{"compound": "YTaGeH", "space_group": "P4/nmm", "method": "r²SCAN+rVV10", "total magnetic moment [μB/formula unit]": 0.00}
{"compound": "CoPd", "space_group": "R-3m", "method": "HSE12s", "remark": "doubtful: the cells may be in different spin or electronic states, so their differences needn't come from the stated change", "magnetic moment [μB/formula unit]": 2.60}
{"compound": "NaH2PO4·H2O", "space_group": "Pna21", "method": "DFT-r2SCAN", "magnetic moment [μB/formula unit]": 0.00}
{"compound": "Cu2MgSiTe4", "space_group": "C2/m, No. 12", "method": "r²SCAN+rVV10", "total spin moment [μB/formula unit]": 0.00}
{"compound": "CaGa2N2", "space_group": "P-6m2, No. 187", "method": "DFT-HSE06", "total magnetic moment per formula unit [μB]": 0.00}
{"compound": "Cd3SCl4", "space_group": "P-3m1", "method": "PBE+D3", "total spin moment per formula unit [μB]": 0.00}
{"compound": "LiBO2", "space_group": "P3121", "method": "DFT-r2SCAN", "total magnetization per formula unit [μB]": 0.00}
{"compound": "Zr3RhIr2Sn3", "space_group": "P-6, No. 174", "method": "DFT-r2SCAN", "magnetic moment [μB/formula unit]": 0.00}